## CaZn$_{4}$Se$_{4}$S in Imm2
DFT-HSE06 results
unit-cell volume (Z = 2): 478.0 Å³

## CeRuGe$_{3}$ in Pm$\bar{3}$n
DFT-r2SCAN results
unit cell volume (40 atoms): 739.6 Å³
volume per atom: 18.49 Å³

## Ir2MgAl in P4/mmm
DFT-r2SCAN results
cell volume V: 56.02 Å³
number of atoms in the cell: 4

## magnesium indium sulfide (MgIn$_{2}$S$_{4}$) in P2/m
r²SCAN+rVV10 results
volume of the conventional unit cell: 146.3 Å³
number of atoms in the cell: 7

## Mo$_{2}$GaC in P$\bar{6}$m2
DFT-r2SCAN results
volume of the conventional unit cell (Z = 1): 52.24 Å³

## Au$_{7}$Ge in Fm$\bar{3}$m
rSCAN results
cell volume (Z = 4): 570.6 Å³

## molybdenum mononitride (MoN) in P6$_{3}$/mmc
DFT-r2SCAN results
unit cell volume: 79.91 Å³
number of formula units Z: 4

## FrMnAlF6 in Imma
r²SCAN+U results
volume of the conventional unit cell (Z = 4): 555.8 Å³

## La5Cr5O14 in C2
r²SCAN+U results
cell volume V (96 atoms): 1173 Å³
volume per atom: 12.22 Å³

## Hf$_{5}$Zr$_{2}$N$_{2}$ in C2/m
DFT-PBEsol results
volume of the unit cell (18 atoms): 317.8 Å³

## SrZnAsF in P4/nmm
DFT-r2SCAN results
conventional cell volume: 153.3 Å³
number of atoms in the cell: 8

## ordered Rb$_{0.5}$Li$_{0.5}$BH$_{4}$ in Cmc2$_{1}$
DFT-r2SCAN results
volume of the conventional unit cell: 501.1 Å³
number of atoms in the cell: 48

## PtAu$_{2}$Zn$_{3}$ in P4/mmm
DFT-PBEsol results
cell volume: 89.22 Å³
number of formula units Z: 1

## Au2GeS3 in Imm2
DFT-PBEsol results
unit cell volume (12 atoms): 256.4 Å³

## FePd$_{3}$ in P4/mmm
r²SCAN-L results
cell volume: 58.59 Å³
number of atoms in the cell: 4
volume per atom: 14.65 Å³

## Cs$_{2}$MgZn$_{2}$Te$_{4}$ in Ibam
DFT-r2SCAN results
unit-cell volume: 1310 Å³
number of formula units Z: 4

## NbV$_{4}$Si$_{3}$ in I4/mcm
PET-MAD-S 1.6 (machine-learned potential) results
unit cell volume: 436.0 Å³
number of atoms in the cell: 32

## NaSr$_{2}$Ni$_{3}$ in P6$_{3}$/mmc
DFT-r2SCAN results
cell volume V: 337.2 Å³
number of formula units Z: 2

## ZrMoGa3 in P6222
DFT-r2SCAN results
unit cell volume (30 atoms): 501.0 Å³

## Sc$_{3}$Ni$_{3}$Ga$_{3}$H$_{2}$ in P$\bar{6}$2m
DFT-r2SCAN results
unit cell volume: 142.1 Å³
number of atoms in the cell: 11
volume per atom: 12.92 Å³

## Na$_{2}$SiN$_{2}$ in Ibam
DFT-r2SCAN results
unit-cell volume: 247.0 Å³
number of formula units Z: 4

## PbSn5Te6 in C2/m
SG4 results
unit cell volume (24 atoms): 744.2 Å³
volume per atom: 31.01 Å³

## cesium manganese chloride (CsMnCl$_{3}$) in R$\bar{3}$m
MACE-MPA-0 (machine-learned potential) results
remark: not the ground state
conventional cell volume (hexagonal axes): 1320 Å³
number of atoms in the cell: 45

## distorted infinite-layer CaFeO$_{2}$
DFT-HSE06 results
unit cell volume: 102.5 Å³
number of formula units Z: 2

## trifluorosulfonium tetrafluoroborate ((SF$_{3}$)(BF$_{4}$)) in Pnma
r²SCAN+rVV10 results
volume of the conventional unit cell (Z = 4): 443.2 Å³

## RbOsF$_{6}$ in R$\bar{3}$m
DFT-HSE06 results
unit cell volume (hexagonal axes, 24 atoms): 424.8 Å³
volume per atom: 17.70 Å³

## SrRh$_{2}$B$_{2}$ in I4/mmm
DFT-r2SCAN results
volume of the conventional unit cell (10 atoms): 160.2 Å³

## TiWSi in P$\bar{6}$2m
DFT-r2SCAN results
cell volume V (9 atoms): 134.9 Å³

## CaMg$_{3}$O$_{4}$ in Cmmm
MACE-MPA-0 (machine-learned potential) results
cell volume V: 172.3 Å³
number of atoms in the cell: 16

## Ni$_{2}$AlO$_{4}$ in Fd$\bar{3}$m
DFT-PBE results
volume of the conventional unit cell: 544.4 Å³
number of formula units Z: 8

## Ti$_{4}$CN$_{3}$ in R$\bar{3}$m
DFT-r2SCAN results
unit cell volume (hexagonal axes): 231.4 Å³
number of formula units Z: 3

## Zr$_{4}$CN$_{2}$ in I$\bar{4}$m2
DFT-r2SCAN results
volume of the unit cell (Z = 2): 199.2 Å³